[DFT-r2SCAN] Sn₂GeSiTe₈ (Pmmm): cell volume V (12 atoms) = 392.4 Å³